Calculated properties

With r2SCAN+D3, we obtain for AlB2-type CrB2 (remark: in its own antiferromagnetic order) a magnetic moment per formula unit of 0.00 μB.
With r2SCAN+rVV10, we obtain for Pd4InSb3 (Imm2) a magnetic moment per formula unit of 0.00 μB.
With r2SCAN+U, we obtain for Li24Ni9Ge2O25 (P-31m) (remark: the magnetic order is undecided) a total magnetic moment of 6.0 μB/formula unit.
Calculations on Fr4TlIBr4 (R3m) with r2SCAN yield a total spin moment of 0.00 μB per formula unit.
Calculations on PbZrS3 (Pnma) with PBE yield a total spin moment of 0.00 μB per formula unit.
Calculations on TeSeO4 (Ima2) with r2SCAN+rVV10 yield a net magnetic moment of 0.00 μB/formula unit.
Calculations on Rh2PS3 (P21) with PBE yield a magnetic moment of 0.00 μB per formula unit.
With r2SCAN, we obtain for Li3Te2 (P6/mmm) a net magnetic moment of 0.00 μB per formula unit.
With LDA, we obtain for NbCu2P2 (P-3m1) a total spin moment per formula unit of 0.00 μB.
With r2SCAN, we obtain for Pt3Sn2 (Cmcm) a magnetic moment of 0.00 μB per formula unit.
With PBE, we obtain for Gd2Pt17 (R-3m) a total spin moment per formula unit of 0.00 μB.
With PBE0, we obtain for lacunar spinel GaNb4S8 a net magnetic moment of 0.00 μB per formula unit.
With WC, we obtain for VAu7 (I4/mmm) (remark: another spin order may be lower) a total spin moment of 2.62 μB per formula unit.
Calculations on Mn2Au5 (C2/m) with r2SCAN yield a total magnetic moment per formula unit of 0.00 μB.
With PBE, we obtain for NaDyPt4 (F-43m) (remark: 4f moments left out) a magnetic moment of 0.00 μB/formula unit.
With r2SCAN+D4, we obtain for Y2CCl3 (C2/m) a total spin moment of 0.00 μB/formula unit.
Calculations on Nb4W2Co7 (R-3m) with PBE yield a magnetic moment of 0.49 μB per formula unit.
Calculations on Mn4GeC2As (P-6m2) with r2SCAN (remark: other calculations of this phase find no net moment) yield a magnetic moment of 9.14 μB per formula unit.
Calculations on NaTlCu12Al16Th2O48 (Fm-3) with r2SCAN yield a magnetic moment of 0.00 μB/formula unit.
With r2SCAN, we obtain for W3Ge (P4/mmm) a net moment per formula unit of 0.00 μB.
With PBE0, we obtain for KMgH9C2O10 (P-1) a net moment of 0.00 μB/formula unit.
Calculations on Ca2LaN2 (P-3m1) with r2SCAN+rVV10 yield a magnetic moment of 0.00 μB/formula unit.
Calculations on Th2Ni17-type Lu2Fe17 (P63/mmc) with r2SCAN yield a total spin moment of 42.83 μB per formula unit.
With r2SCAN, we obtain for Ti5Sn2B8 (P-3m1) a net moment of 0.00 μB/formula unit.
Calculations on Mn2SSe (P4mm) with HSE06 yield a total spin moment of 0.00 μB per formula unit.
With RPBE+U, we obtain for calcite-type TiBO3 a total magnetic moment of 1.0 μB/formula unit.
With r2SCAN, we obtain for Na2GeS3 (Cmc21) a net moment of 0.00 μB/formula unit.
Calculations on CuPN2 (P-4m2) with r2SCAN yield a total spin moment of 0.00 μB/formula unit.
With r2SCAN+rVV10, we obtain for CdGa2Se4 (Pc) a net moment per formula unit of 0.00 μB.
Calculations on CaMgCl4 (P2/m) with r2SCAN+rVV10 yield a M_tot per f.u. of 0.00 μB.
With r2SCAN, we obtain for Mg6B14O26(SO4) (F23) a magnetic moment of 0.00 μB per formula unit.
Calculations on TiMnIrNi (Pmmm) with PBEsol (remark: not the ground state; doubtful: it relaxed to a cell whose proportions differ from the given one's by over 8%) yield a net magnetic moment of 2.52 μB/formula unit.